First-principles data

[r2SCAN meta-GGA] CaGeS2 (space group Pmc21), at 300 K: median free path (heat carriers) = 8.7 nm, median speed (heat carriers) = 2.5 km/s, median lifetime (heat carriers) = 3.5 ps
[r2SCAN meta-GGA] Ba₃(BO₃)As (space group P6₃/mmc), at 300 K: median free path (heat carriers) = 20 nm, median speed (heat carriers) = 2.1 km/s, median lifetime (heat carriers) = 9.8 ps